[r²SCAN] SmRh3B (space group Pm-3m): cell volume (5 atoms) = 74.30 Å³
[PBEsol] monoclinic TlSeS (space group P2₁/c): cell volume (12 atoms) = 341.2 Å³, volume per atom = 28.44 Å³
[PBE] monoclinic Mn₂Hf₃Ta₂O₁₃ (space group C2/m): cell volume = 554.4 Å³, number of formula units Z = 2, volume per atom = 13.86 Å³
[r²SCAN] cubic Fr₂NiF₆ (space group Fm-3m): cell volume (Z = 4) = 745.5 Å³
[LC-ωPBE] tetragonal AgGaTe₂ (space group P-4m2): cell volume = 116.8 Å³, number of atoms in the cell = 4, volume per atom = 29.19 Å³
[rSCAN] tetragonal HfAu (space group P4/nmm): cell volume = 76.69 Å³, number of atoms in the cell = 4, volume per atom = 19.17 Å³
[PBEsol] tetragonal Hf₂IrRhFe₂Ga₂ (space group P-4m2): cell volume (Z = 1) = 114.5 Å³, volume per atom = 14.32 Å³
[HSE06] hexagonal HgW₂PS₃ (space group P-6m2): cell volume (Z = 2) = 372.7 Å³
[PBEsol] orthorhombic Ag₂GeO₃ (space group Pmmn): cell volume (Z = 2) = 162.0 Å³, volume per atom = 13.50 Å³
[SCAN] B1 GaN: cell volume (Z = 4) = 74.82 Å³
[EAM (force field)] orthorhombic CoPtNi₂ (space group Cmmm): cell volume = 92.76 Å³, number of formula units Z = 2
[PBEsol+D3(BJ)] orthorhombic K₂AuBi (space group Cmcm): cell volume = 494.2 Å³, number of atoms in the cell = 16